First-principles data

DFT-r2SCAN gives AuGaTe$_2$ (space group Ibam, orthorhombic) a magnetic moment of 0.00 μB/formula unit.
r²SCAN+rVV10 gives silicon monosulfide (space group C2/c, monoclinic) a magnetic moment of 0.00 μB per formula unit.